When Co on Mg's site in Cu2MgSiTe3S (space group Cm) is calculated with HSE06 hybrid DFT, the transition level above valence band (0/-1) is 1.09 eV and the transition level below conduction band (0/-1) is 0.63 eV.
We ran HSE06 hybrid DFT on SnSi4O9 (space group C2) (at 3 GPa) and found that its computed band gap is 4.46 eV.
We ran MGGAC on cubic Ba2BiTaO6 (space group Fm-3m) and found that its mean electron mass is 0.87 electron masses.
We ran r²SCAN+rVV10 on UTe4Br5 (space group No. 2) and found that its energy above hull is 0.0 meV/atom, its cohesive energy is 3.20 eV/atom, its density is 5.42 g/cm³ and its formation energy with spin-orbit coupling is -0.862 eV/atom.
When KLiMgTe2 (space group P3m1) is calculated with LAK, the volume is 32.2 Å³ per atom.
We ran HSE06 + spin-orbit coupling on hole-type charge carriers in Cd2Ru(CN)6 (space group No. 162) and found that its Seebeck coefficient at 600 K (doping 1e+18 per cm³) is 725 μV/K, its Seebeck coefficient at 600 K (doping 1e+19 per cm³) is 527 μV/K, its Seebeck coefficient at 600 K (doping 1e+20 per cm³) is 333 μV/K and its Seebeck coefficient at 600 K (doping 1e+21 per cm³) is 161 μV/K.
We ran r²SCAN + spin-orbit coupling on K2Cu2GeBr6 (space group No. 12) and found that its valence spin splitting is 0.00 meV, its valence spin splitting coefficient α is 0.00 eV Å, its conduction spin splitting is 0.00 meV and its conduction spin splitting coefficient α is 0.00 eV Å.
When a random substitutional alloy of Nb3Te0.5Sn0.5 (space group No. 223) is calculated with r2SCAN meta-GGA, the mixing energy is -37.1 meV/atom, the interaction parameter is -0.594 eV per shared site, the net spin moment is 0.00 μB/atom, the density is 9.05 g/cm³ and the volume above Vegard's law is -0.2 %.
We ran r²SCAN + spin-orbit coupling on C54 RuAl2 (remark: The undoped crystal's own electrons and holes change the coefficient by 10 μV/K or more up to 10¹⁸ per cm³ at 300 K, up to 10¹⁹ at 600 K and up to 10¹⁹ at 900 K, and the second set's often at heavier doping and lower temperature too. Those values hang on the gap, and on giving electrons and holes the same relaxation time. HSE06 gives these bands a gap of 0.58 eV) and found that its undoped conductivity over relaxation time (a, 300 K) is 0.17 ×10¹⁸ per Ω m s, its undoped conductivity over relaxation time (a, 600 K) is 2.0 ×10¹⁸ per Ω m s, its undoped conductivity over relaxation time (a, 900 K) is 5.5 ×10¹⁸ per Ω m s, its undoped conductivity over relaxation time (b, 300 K) is 0.084 ×10¹⁸ per Ω m s, its undoped conductivity over relaxation time (b, 600 K) is 1.0 ×10¹⁸ per Ω m s and its undoped conductivity over relaxation time (b, 900 K) is 2.9 ×10¹⁸ per Ω m s.
When AgCd2TeO6 (space group P1) is calculated with r²SCAN shifted to the HSE06 gap, the refractive index at long wavelengths is 2.32, the electronic permittivity is 5.38, the birefringence at long wavelengths is 0.409, the birefringence at 589 nm is 0.442 and the onset of direct absorption at 1 per μm is 1.97 eV.
We ran r²SCAN+rVV10 on Zn2(O2)F4 (space group No. 12) and found that its computed least direct gap is 2.91 eV.
We ran r²SCAN+rVV10 on OsBr6Cl (space group No. 15) and found that its mean Bader basin volume (Os) is 15.0 Å³, its mean Bader basin volume (Br) is 32.4 Å³ and its mean Bader basin volume (Cl) is 27.9 Å³.